Computed values

MS1 run on Pt5Rh [P4/mmm] finished: unit cell volume = 87.52 Å³, number of atoms in the cell = 6
HSE06 hybrid DFT run on orthorhombic Sr2NbO3N [Cmc2_1] finished: volume of the conventional unit cell (Z = 4) = 413.6 Å³, volume per atom = 14.77 Å³
GGA-PBEsol run on rhombohedral Ag5Sn [R32] finished: cell volume (hexagonal axes, Z = 3) = 316.4 Å³
r2SCAN meta-GGA run on rhombohedral LaCuSeTe [R-3m] finished: conventional cell volume (hexagonal axes) = 659.9 Å³, number of atoms in the cell = 24
OFR2 run on orthorhombic GaAlN2 [Pmmn] finished: conventional cell volume = 70.88 Å³, number of formula units Z = 2, volume per atom = 8.860 Å³
r2SCAN+U run on monoclinic SrLa2MnO6 [Pc] finished: cell volume (Z = 2) = 281.8 Å³, volume per atom = 14.09 Å³
r2SCAN+U run on rhombohedral Sc2CrVO6 [R3] finished: volume of the unit cell (hexagonal axes, Z = 3) = 321.3 Å³, volume per atom = 10.71 Å³
r2SCAN meta-GGA run on orthorhombic Mg2TeO5 [Cmcm] finished: cell volume V (32 atoms) = 389.6 Å³
r2SCAN meta-GGA run on tetragonal Ga2GeS [I-42d] finished: unit cell volume (Z = 4) = 353.1 Å³
GGA-PBEsol run on orthorhombic InGaSbAs [Pmm2] finished: unit cell volume = 340.7 Å³, number of formula units Z = 3, volume per atom = 28.39 Å³
r2SCAN+rVV10 run on cubic La3Pt2 [Pm-3m] finished: unit cell volume = 169.7 Å³, number of formula units Z = 1
r2SCAN+D3(BJ)-ATM+SOC run on TiTa4Mo [C2/m] finished: unit cell volume (Z = 2) = 207.0 Å³, volume per atom = 17.25 Å³
r2SCAN meta-GGA run on CsCl-type ScRu finished: unit-cell volume (Z = 1) = 32.56 Å³
r2SCAN meta-GGA run on hexagonal Au2SnBi [P-6m2] finished: conventional cell volume (4 atoms) = 98.19 Å³
HISS run on tetragonal Rh2CoSb finished: unit-cell volume (8 atoms) = 116.6 Å³
r2SCAN meta-GGA run on cubic Ni3RuAl4 [Im-3m] finished: cell volume V (Z = 2) = 194.6 Å³
HISS run on tetragonal TaVCu6Zn4 [I4/mmm] (remark: doubtful: it relaxed to a cell whose proportions differ from the given one's by over 8%) finished: unit cell volume (24 atoms) = 315.3 Å³
GGA-PBEsol run on orthorhombic FeN2 [Pnnm] finished: conventional cell volume = 44.12 Å³, number of atoms in the cell = 6, volume per atom = 7.353 Å³
r2SCAN meta-GGA run on cubic TiAgZn2 [Fm-3m] finished: unit cell volume (Z = 4) = 242.5 Å³, volume per atom = 15.16 Å³
PET-MAD-S 1.6 (machine-learned potential) run on PdAg3Cu2Sn2 [Pm] finished: cell volume V (Z = 1) = 134.5 Å³
MEAM (force field) run on Ti [Im-3m] finished: volume of the conventional unit cell = 34.84 Å³, number of atoms in the cell = 2
GGA-PBE run on rhombohedral ordered Ge0.75Si0.25 [R3m] finished: unit cell volume (hexagonal axes, 12 atoms) = 274.4 Å³
GGA-PBEsol run on orthorhombic Ca2CdPSb [Cmc2_1] finished: unit cell volume (Z = 4) = 519.9 Å³, volume per atom = 26.00 Å³
GGA-PBEsol run on cubic Sc3InO [Pm-3m] finished: unit cell volume (5 atoms) = 84.76 Å³